Simulation summary

r2SCAN predicts that Ba<sub>2</sub>Cu<sub>2</sub>RuO<sub>6</sub> (C2/m, No. 12) has a normalized volume derivative of the magnetic moment, (V/M)(dM/dV) of 0.62 and a hydrostatic bulk modulus of 104 GPa.

r2SCAN predicts that ZrPdAs (Pmmn) has a DOS(E<sub>F</sub>) of 0.37 per eV per atom.